First-principles data

Q: What does PET-OMat-S (machine-learned potential) give for B2 AlNi in Pm-3m?
A: The cell volume (Z = 1) is 24.03 Å³.

Q: What does SevenNet-0+D3(BJ) (machine-learned potential) give for triclinic C6H6AlIO2 in P-1?
A: The cell volume (Z = 2) is 368.1 Å³.

Task: estimate the r²SCAN result for hexagonal CaNi2Zn3 in P6/mmm.
Answer: cell volume (Z = 1) 92.22 Å³

Task: estimate the r2SCAN+U result for bixbyite-type Fe2O3.
Answer: cell volume 836.0 Å³ and number of formula units Z 16

Q: What does r²SCAN give for cubic ThNiPb in F-43m?
A: The cell volume is 290.9 Å³, the number of formula units Z is 4 and the volume per atom is 24.24 Å³.

Q: What does GGA-PBE give for tetragonal Zn3As2 in P42/nmc?
A: The cell volume (Z = 8) is 845.8 Å³.

Task: estimate the r²SCAN result for TcNi2B2 in Pmmn.
Answer: cell volume (Z = 2) 90.90 Å³ and volume per atom 9.090 Å³

Task: estimate the SevenNet-0 (machine-learned potential) result for rhombohedral YOF in R-3m.
Answer: cell volume (hexagonal axes, Z = 6) 243.5 Å³

Q: What does GGA-PBEsol give for monoclinic SbAsTe3 in P21/m?
A: The cell volume is 308.1 Å³ and the number of formula units Z is 2.

Q: What does HSE give for hexagonal ScAgO2 in P63/mmc?
A: The cell volume is 111.4 Å³, the number of atoms in the cell is 8 and the volume per atom is 13.92 Å³.

Task: estimate the PET-MAD-S 1.6 (machine-learned potential) result for trigonal SiSn in P3m1.
Answer: cell volume 162.7 Å³ and number of atoms in the cell 6

Q: What does rev-vdW-DF2 give for trigonal Ge2Sc2O5 in P-3m1?
A: The cell volume (Z = 1) is 117.8 Å³.

Q: What does GGA-PBEsol give for tetragonal Cd3InS4 in I-42m?
A: The cell volume is 412.5 Å³ and the number of atoms in the cell is 16.

Task: estimate the r2SCAN+U result for monoclinic LiCrCl2F in C2/c.
Answer: cell volume (Z = 4) 364.4 Å³ and volume per atom 18.22 Å³

Q: What does PET-MAD-S 1.6 (machine-learned potential) give for tetragonal YLuN2 in P4/mmm?
A: The cell volume is 55.93 Å³, the number of formula units Z is 1 and the volume per atom is 13.98 Å³.

Task: estimate the PET-OMAD-S (machine-learned potential) result for KBrF4 in I4/mcm.
Answer: cell volume (24 atoms) 426.6 Å³

Task: estimate the r2SCAN+rVV10 result for cubic La3Ag3Sb4 in I-43d.
Answer: cell volume (40 atoms) 1054 Å³

Q: What does PET-OMAD-S (machine-learned potential) give for tetragonal MgHfN2 in I-42d?
A: The cell volume is 222.7 Å³ and the number of atoms in the cell is 16.

Q: What does MS-B86bl give for Mo3Au2 in I4/mmm?
A: The cell volume is 161.2 Å³ and the number of atoms in the cell is 10.

Task: estimate the revTPSS result for tetragonal Ni4Ga2AlSi4P in P-42m.
Answer: cell volume 161.4 Å³, number of formula units Z 1 and volume per atom 13.45 Å³

Q: What does r2SCAN+U+rVV10 give for Co(O2)F2 in P2/c?
A: The cell volume is 135.9 Å³ and the number of atoms in the cell is 10.

Task: estimate the r2SCAN+rVV10 result for orthorhombic K16Cd8OTe15 in Pmn21.
Answer: cell volume (Z = 2) 2910 Å³

Q: What does HISS give for YLuZrP3 in Cmcm?
A: The cell volume is 489.7 Å³ and the number of atoms in the cell is 24.

Task: estimate the MACE-MPA-0 (machine-learned potential) result for hexagonal MgY2SnO6 in P-6m2.
Answer: cell volume (Z = 1) 138.2 Å³